In$_2$Au$_2$Sb in P3m1, trigonal
functional: PET-OMAD-S (machine-learned potential)
volume of the conventional unit cell (Z = 1): 118.5 Å³

GeSb2O6 in R3
functional: SevenNet-l3i5 (machine-learned potential)
volume of the conventional unit cell (hexagonal axes): 375.3 Å³
number of atoms in the cell: 27

CaSc2Cu4Si4 in Immm
functional: DFT-r2SCAN
volume of the conventional unit cell: 343.6 Å³
number of formula units Z: 2

BaCo2SbAsO8 in R3
functional: DFT-r2SCAN
volume of the conventional unit cell (hexagonal axes, 39 atoms): 534.3 Å³

Sn$_3$TiS$_4$Te$_4$ in R3m, rhombohedral
functional: DFT-PBEsol
volume of the conventional unit cell (hexagonal axes): 994.2 Å³
number of formula units Z: 3

InRuCaGe$_2$ in C2/m, monoclinic
functional: DFT-r2SCAN
volume of the conventional unit cell: 418.6 Å³
number of atoms in the cell: 20

BaNi2Ge in P63/mmc
functional: PET-OMat-S (machine-learned potential)
volume of the conventional unit cell: 167.2 Å³
number of formula units Z: 2

VCrCN in Cm, monoclinic
functional: DFT-PBEsol
remark: not the ground state
volume of the conventional unit cell (Z = 2): 67.79 Å³

L1₂-ordered Pt$_3$Ag
functional: DFT-PBEsol
volume of the conventional unit cell: 61.07 Å³
number of atoms in the cell: 4

Ga$_2$NiPt$_4$La in R$\bar{3}$m, rhombohedral
functional: vdW-DF2
volume of the conventional unit cell (hexagonal axes, Z = 3): 466.3 Å³

CoKO$_2$ in R$\bar{3}$m, rhombohedral
functional: r²SCAN+U
volume of the conventional unit cell (hexagonal axes, Z = 3): 132.1 Å³

WCoMgCl$_7$ in C2/m, monoclinic
functional: r²SCAN+U+rVV10
volume of the conventional unit cell (40 atoms): 906.0 Å³

ScHfNi in P4/nmm
functional: DFT-r2SCAN
volume of the conventional unit cell: 117.6 Å³
number of atoms in the cell: 6

ScCrHfO5 in Cc
functional: DFT-PBE
volume of the conventional unit cell (32 atoms): 375.7 Å³
volume per atom: 11.74 Å³

Ti$_6$BSi$_2$ in P$\bar{6}$2m, hexagonal
functional: SevenNet-l3i5 (machine-learned potential)
volume of the conventional unit cell: 132.5 Å³
number of formula units Z: 1

Ca$_2$CN$_2$F$_2$ in C2/m, monoclinic
functional: DFT-HSE06
volume of the conventional unit cell (14 atoms): 228.8 Å³

Ni$_2$Pt in Cmmm, orthorhombic
functional: MACE-MPA-0 (machine-learned potential)
volume of the conventional unit cell (12 atoms): 151.7 Å³

IrPtCu2Al4 in P3m1
functional: r²SCAN+SOC
volume of the conventional unit cell: 116.2 Å³
number of formula units Z: 1
volume per atom: 14.53 Å³

L10 FeNi
functional: EAM (force field)
volume of the conventional unit cell: 20.64 Å³
number of atoms in the cell: 2

Sr3Au2Sn2 in C2/m
functional: PET-OMat-S (machine-learned potential)
volume of the conventional unit cell (14 atoms): 440.9 Å³

InCu$_2$BS$_4$ in I$\bar{4}$, tetragonal
functional: DFT (LDA)
volume of the conventional unit cell (Z = 2): 264.7 Å³

SnRu$_2$U$_2$ in P4/mbm, tetragonal
functional: DFT-r2SCAN
volume of the conventional unit cell (10 atoms): 196.4 Å³

BC8 Si
functional: DFT-PBEsol
volume of the conventional unit cell (16 atoms): 288.4 Å³

Au$_3$Ba$_2$Si in Pmm2, orthorhombic
functional: PET-MAD-S 1.6 (machine-learned potential)
volume of the conventional unit cell (Z = 1): 167.1 Å³
volume per atom: 27.86 Å³

Al$_6$As$_2$PSb$_3$ in Cm, monoclinic
functional: PBE+D3(BJ)
volume of the conventional unit cell (Z = 2): 609.0 Å³
volume per atom: 25.38 Å³

ordered Ga$_{0.5}$Al$_{0.5}$N in P2/m, monoclinic
functional: r²SCAN-L
volume of the conventional unit cell (12 atoms): 106.3 Å³

Hf2TiVO8 in P2
functional: DFT-PBEsol
volume of the conventional unit cell (Z = 1): 148.5 Å³
volume per atom: 12.38 Å³

C$_{14}$H$_{10}$IN in Cc, monoclinic
functional: r²SCAN+rVV10
volume of the conventional unit cell (Z = 4): 1140 Å³
volume per atom: 10.96 Å³

PtSnS$_4$ in Imma, orthorhombic
functional: optB88-vdW
volume of the conventional unit cell: 539.4 Å³
number of formula units Z: 4

Nb4Ti4Ru4Al3Ga in P-43m
functional: PET-OMat-S (machine-learned potential)
volume of the conventional unit cell: 252.4 Å³
number of atoms in the cell: 16

Pt$_3$Co$_4$Fe$_7$ in P4/mmm, tetragonal
functional: DFT-PBE
volume of the conventional unit cell: 176.6 Å³
number of atoms in the cell: 14
volume per atom: 12.61 Å³

HfTi3N4 in R-3m
functional: GFN1-xTB (tight binding)
volume of the conventional unit cell (hexagonal axes): 226.0 Å³
number of formula units Z: 3